Computed values

melt-quenched amorphous Si₃₀B₆C₅₀H₁₄ (at.%, density 2.181 g/cm³)
functional: r2SCAN+rVV10
remark: a learned potential made the glass
vibrational entropy S_vib at room temperature: 1.073 k_B per atom
zero-point vibrational energy: 136 meV per atom

Nb3V8Sn (space group P3m1)
functional: r2SCAN meta-GGA
energy above the convex hull: 53 meV per atom
cohesion energy: 5.04 eV atom⁻¹
N(E_F): 0.86 per eV per atom
unenhanced Sommerfeld coefficient γ: 24.4 mJ/(mol K²)
density: 7.34 g/cm³
spin-orbit-corrected formation energy per atom: -0.041 eV atom⁻¹

Au₂Zn₂In (space group P4/mbm)
functional: r2SCAN meta-GGA
energy above the convex hull: 84 meV per atom
cohesion energy: 2.60 eV atom⁻¹
N(E_F): 0.28 per eV per atom
unenhanced Sommerfeld coefficient γ: 3.25 mJ/(mol K²)
density: 11.84 g/cm³
spin-orbit-corrected formation energy per atom: -0.169 eV atom⁻¹

SrPd₃Ge₂ (space group Imma)
functional: r2SCAN meta-GGA
energy above the convex hull: 11 meV per atom
cohesion energy: 4.33 eV atom⁻¹
N(E_F): 0.41 per eV per atom
unenhanced Sommerfeld coefficient γ: 5.82 mJ/(mol K²)
density: 8.18 g/cm³